Within HSE06, Ac5Nb2O12 (C2/m, no. 12) is found to have a sizes of the largest moments within atomic spheres (Nb) of 0.21 μB.

the PdSe2(001)/hexagonal MoTe2(0001) heterojunction was studied in r²SCAN+rVV10 with HSE06 band edges, where its valence offset (film less substrate) equals 0.111 eV.

NaCdIrH6 (F-43m, no. 216) was studied in PBEsol (remark: without LO-TO splitting), where its highest zone-center phonon frequency equals 2085 cm⁻¹.

Within HSE06, TmCuO2 (R-3m) (temperature: 300) is found to have a lattice thermal conductivity along c at 300 K by the Boltzmann equation in HSE06 of 35.89 W/(m K).